{"compound": "Sc4NiZn2Ga", "space_group": "R-3m", "method": "r2SCAN meta-GGA", "volume of the conventional unit cell (hexagonal axes, 24 atoms) [Å³]": 425.8}
{"compound": "W17O47", "space_group": "P2/m", "method": "r2SCAN+U", "unit-cell volume [Å³]": 867.8, "number of atoms in the cell": 64, "volume per atom [Å³]": 13.56}
{"compound": "Al3BP4", "space_group": "Amm2", "method": "WC", "unit cell volume [Å³]": 294.3, "number of formula units Z": 2, "volume per atom [Å³]": 18.39}
{"compound": "WMoRu2", "space_group": "P4/mmm", "method": "DFT (PBEsol)", "volume of the unit cell [Å³]": 57.78, "number of formula units Z": 1}
{"compound": "Cs2CrSnCl6", "space_group": "I4/mmm", "method": "r2SCAN+rVV10", "cell volume [Å³]": 580.4, "number of formula units Z": 2}
{"compound": "HgRu2P", "space_group": "Cmcm", "method": "DFT (PBEsol)", "unit cell volume [Å³]": 243.1, "number of formula units Z": 4}
{"compound": "VTiSi4", "space_group": "C2/m", "method": "r2SCAN meta-GGA", "unit cell volume [Å³]": 323.7, "number of formula units Z": 4}
{"compound": "FrCsAgTlCl6", "space_group": "F-43m", "method": "PBEsol+SOC", "cell volume (40 atoms) [Å³]": 1154, "volume per atom [Å³]": 28.86}
{"compound": "PdSi", "space_group": "P213", "method": "MACE-MPA-0 (machine-learned potential)", "cell volume V [Å³]": 113.2, "number of atoms in the cell": 8}
{"compound": "CaY2Co2Ni7", "space_group": "R-3m", "method": "r2SCAN meta-GGA", "conventional cell volume (hexagonal axes) [Å³]": 515.2, "number of atoms in the cell": 36}
{"compound": "C10H8As3O6V", "space_group": "C2", "method": "rVV10", "unit-cell volume [Å³]": 728.1, "number of atoms in the cell": 56}
{"compound": "HfPbSe3Te", "space_group": "P3m1", "method": "HSE06+D3(BJ)", "cell volume V (6 atoms) [Å³]": 156.0, "volume per atom [Å³]": 26.01}